Calculated properties

We ran GFN1-xTB (tight binding) on AlB7N8 (space group Imm2) (remark: doubtful: it relaxed to a cell whose proportions differ from the given one's by over 8%) and found that its cell volume V (32 atoms) is 339.3 Å³.
When YScAlIn3Te6 (space group P1) is calculated with GGA-PBEsol, the cell volume V (Z = 2) is 717.9 Å³.
When SrAgZn (space group P-62m) is calculated with PET-MAD-S 1.6 (machine-learned potential), the cell volume V (9 atoms) is 221.3 Å³.
We ran r²SCAN on monoclinic Bi<sub>4</sub>CdO<sub>9</sub> (space group P2/c) and found that its cell volume V (Z = 2) is 411.6 Å³.
We ran r²SCAN on rhombohedral BeHg<sub>3</sub>SeTe<sub>3</sub> (space group R3m) and found that its cell volume V (hexagonal axes) is 736.9 Å³ and its number of atoms in the cell is 24.
We ran PET-OMAD-S (machine-learned potential) on orthorhombic Al<sub>2</sub>AsSb (space group Pmn2<sub>1</sub>) and found that its cell volume V is 206.5 Å³, its number of formula units Z is 2 and its volume per atom is 25.81 Å³.
We ran SCAN on hexagonal LuIr<sub>3</sub>B<sub>2</sub> (space group P6/mmm) and found that its cell volume V (6 atoms) is 76.35 Å³.
We ran r²SCAN on tetragonal BiCuOTe (bismuth copper oxytelluride) (space group P4/nmm) and found that its cell volume V (Z = 2) is 156.3 Å³ and its volume per atom is 19.54 Å³.